First-principles data

Ta5Pt in Cmmm was studied in EAM (force field), where its wavenumber of the lowest-lying optical phonon at the Brillouin zone centre (negative if imaginary) equals 56.70 cm^-1.